DFT results

## BaNiF4 (barium nickel fluoride) (#36), (010) slab, 14.4 Å film
PBEsol results
largest spin moment on one atom: 1.635 μB

## RuNO2F6 (Cmmm), at 3 GPa
r²SCAN+rVV10 results
largest spin moment on one atom: 1.808 μB